We ran r²SCAN on PdV2C [R-3m, No. 166] and found that its atomic volume is 12 Å3/atom. We ran PBEsol on Mo7Zr4Ge6 [Im-3m, No. 229] and found that its atomic volume is 17 Å3/atom. When Nb3ScO6 [P6322, No. 182] is calculated with HSE06, the atomic volume is 12 Å3/atom. We ran EAM (force field) on CuNi2Pt4Co [P4mm, No. 99] and found that its atomic volume is 13 Å3/atom.